Simulation summary

At the GGA-PBEsol level, Mg₂Cd₂Zn₂SO₅ (space group C2, monoclinic) (remark: doubtful) shows an average high-frequency dielectric constant of 5.473 and a mean long-wavelength refractive index of 2.339.